First-principles data

Task: estimate the r²SCAN result for Co₂Ba₃O₇ [Ccce].
Answer: calculated bandgap 0.17 eV

Q: What does r²SCAN give for Co₂Sc₃Ge₃ [Cmcm]?
A: The volumetric mass density is 5.93 g/cm^3, the energy relative to competing phases is 12 meV/atom, the atomization energy per atom is 4.87 eV/atom and the N(EF) is 0.35 per eV per atom.

Q: What does r²SCAN give for Ni2Sb3Te [Pm]?
A: The worst-axis ρ0λ is 19.3 ×10⁻¹⁶ Ω m².

Q: What does r²SCAN give for Cu₃Y₃Sb₄ [I4̄3d]?
A: The static εr is 30.6.

Task: estimate the PBEsol result for Nb₃TiS₆ [Cmc2₁].
Answer: bulk modulus B 93 GPa

Q: What does MS2 give for YAgMgCa [F4̄3m]?
A: The mean density of states in a window of roughly ±0.2 eV centred on EF is 0.780 states/eV per atom and the average vF is 4.252 10⁵ m/s.

Q: What does r²SCAN give for a substitutionally disordered alloy of (AgₓCu₁₋ₓ)₂CdSiS₄ (x = 0.25) [Pmn2₁]?
A: The ΔEf is -0.62 eV/atom.

Q: What does r²SCAN give for Rh₄Mg₈B [Fd3̄m]?
A: The reflectivity for light of wavelength 450 nm is 58 %, the reflectivity for light of wavelength 550 nm is 58 %, the reflectivity for light of wavelength 633 nm is 60 % and the reflectivity for light of wavelength 650 nm is 60 %.

Task: estimate the r²SCAN result for IrNi₃As₄Se₄ [P1].
Answer: bulk modulus B 104 GPa

Task: estimate the WC result for the (11-20) surface of InGaP2 [R-3m] (8.0 Å film).
Answer: VBM depth below vacuum 4.86 eV

Task: estimate the r²SCAN result for VS [P63/mmc] (remark: without scattering by spins).
Answer: BTE-calculated LTC along the a axis at 300 K using r2SCAN 16.10 W/(m K), lattice thermal conductivity along the b axis at 300 K (BTE, r2SCAN) 17.15 W/(m K), r2SCAN BTE lattice thermal conductivity along c at 300 K 24.15 W/(m K), isotopically pure average lattice thermal conductivity at 300 K (r2SCAN, BTE) 19.22 W/(m K) and r2SCAN-BTE phonon thermal conductivity at 300 K, maximised over all directions 24.15 W/(m K)

Task: estimate the r2SCAN+U result for Tl₂Mn₂S₃O₁₂ [P2₁3].
Answer: volumetric mass density 5.00 g/cm^3 and energy relative to competing phases -21 meV/atom
In experiments on it, the density is 5.006 g/cm³ (langbeinite, X-ray density).

Task: estimate the LAK result for LiSi₂P₃ [Cc].
Answer: volumetric mass density 2.26 g/cm^3 and energy relative to competing phases -12 meV/atom

Task: estimate the r2SCAN+rVV10 result for Cu3ZrSe3 [P-1].
Answer: bulk modulus B 71 GPa

Q: What does DD-RSH-CAM give for C on N's site in MgGa2SiN4 [I-42m]?
A: The (+2/+3) charge transition level above the VBM is 0.18 eV, the (+2/+3) charge transition level below the CBM is 4.64 eV, the (+1/+2) charge transition level above the VBM is 0.78 eV, the (+1/+2) charge transition level below the CBM is 4.05 eV, the (0/+1) charge transition level above the VBM is 0.99 eV and the (0/+1) charge transition level below the CBM is 3.84 eV.

Q: What does r2SCAN with HSE06 band edges give for the point defect Hᵢ in Ag₃P₁₁ [Cm] (growth conditions most conducive to defect formation)?
A: The formation energy for EF in the middle of the band gap is 1.41 eV.

Task: estimate the r2SCAN+rVV10 result for C₁₂H₁₁ClFeO [P2₁].
Answer: main component Vzz of the EFG tensor at Fe 10.6 ×10²¹ V/m², EFG asymmetry parameter η at the Fe site 0.26, main component Vzz of the EFG tensor at O -17.4 ×10²¹ V/m², EFG asymmetry parameter η at the O site 0.16, magnitude of the O quadrupole coupling constant 10.8 MHz and highest NQR transition frequency for O 3.21 MHz

Task: estimate the r2SCAN+rVV10 shifted to the HSE06 gap result for HfAg₂Fr₂Se₄ [C222].
Answer: n(0) 2.28, electronic dielectric constant 5.20, index of refraction at 589 nm 2.42, long-wavelength birefringence 0.048, refractive-index anisotropy at 589 nm 0.057 and Abbe number Vd 12

Q: What does r2SCAN+U give for V₄MgO₈ [Cm]?
A: The stiffness matrix element C46 is 0.4 GPa.

Q: What does r²SCAN give for Au₁₀Mg [C2/m]?
A: The mean Mg Bader volume is 5.5 Å^3 and the mean Au Bader volume is 18.6 Å^3.

Task: estimate the r2SCAN with HSE06 band edges result for O vacancy in high-temperature clinoenstatite (MgSiO3) [C2/c] (site 8f at 0.12 0.25 0.16, in the growth that favours it most) (remark: further charges may be stable).
Answer: defect formation energy ΔHD,q (q = +2, EF = EV) -5.31 eV, defect formation energy ΔHD,q (q = +1, EF = EV) -1.40 eV and defect formation energy ΔHD,q (q = 0, EF = EV) 1.56 eV

Q: What does HSE06 give for RuSnCrO₆ [P4₂nm]?
A: The calculated bandgap is 1.12 eV.

Task: estimate the r²SCAN result for Ni₉Sc₂Ca [R3̄m].
Answer: log-log slope of magnetic moment versus volume 1.82 and bulk modulus −V(∂P/∂V) 151 GPa

Q: What does r²SCAN give for Pt₆Ba₂BSb [R3̄m]?
A: The D(EF) is 0.43 per eV per atom.